DFT results

compound, space group, functional, remark, net magnetic moment [μB per formula unit]
orthorhombic BeGaVO4, "Pnma, no. 62", r²SCAN, the magnetic order is undecided, 0.00
hexagonal CoNiP, P-62m, r²SCAN, -, 0.00
LiGeSi3As4, Pbam, r2SCAN+rVV10, -, 0.00
trigonal SrCd2Cl6, "P-31m, no. 162", r2SCAN+rVV10, -, 0.00